| compound | symmetry | theory | remark | result |
|---|---|---|---|---|
| rock-salt HfN | - | GGA-PBE | - | unit-cell volume 92.65 Å³; number of formula units Z 4 |
| AgCd₂GaO₄ | Fmm2 | GGA-PBEsol | - | volume of the unit cell (Z = 4) 473.2 Å³ |
| ThCu₂P₂ | P4/nmm | r²SCAN | - | cell volume (Z = 2) 163.9 Å³ |
| Pb₂Sn₂Se₃Te | Pmm2 | r²SCAN | - | cell volume V 239.8 Å³; number of formula units Z 1; volume per atom 29.98 Å³ |
| half-Heusler CoNbSb | - | DFT-LDA | - | unit cell volume (12 atoms) 200.8 Å³; volume per atom 16.73 Å³ |
| Mg₃Hg₂ | P4/mbm | r²SCAN | - | conventional cell volume 216.5 Å³; number of formula units Z 2 |
| TaVB4 | P6/mmm | DFT-LDA | - | unit cell volume (Z = 1) 49.13 Å³ |
| Cs3YF6 | Fm-3m | r²SCAN | - | volume of the conventional unit cell 978.4 Å³; number of formula units Z 4; volume per atom 24.46 Å³ |
| Cs₂RuBr₂Cl₄ | I4/mmm | r2SCAN+rVV10 | - | volume of the unit cell (18 atoms) 543.4 Å³ |
| CaY₂O₄ | Fd3̄m | HSE | - | volume of the conventional unit cell (56 atoms) 881.4 Å³ |
| CuGaO2 | P4mm | DFT-LDA | - | unit cell volume (4 atoms) 46.27 Å³ |
| Cd2C | Fm-3m | DFT-LDA | - | unit-cell volume 188.2 Å³; number of formula units Z 4 |
| Sc₂Mn₂Fe₃CoC₂ | Fmmm | GGA-PBEsol | - | unit cell volume 439.2 Å³; number of formula units Z 4 |
| GaAl₂As₃ | I4̄m2 | GGA-PBEsol | - | volume of the unit cell 274.2 Å³; number of atoms in the cell 12 |
| MnVP₂O₈ | P2₁/m | PBE+U | - | volume of the conventional unit cell (24 atoms) 300.0 Å³ |
| SnPbSi | P3m1 | PET-MAD-S 1.6 (machine-learned potential) | doubtful: it relaxed to a cell whose proportions differ from the given one's by over 8% | volume of the conventional unit cell 380.1 Å³; number of formula units Z 4 |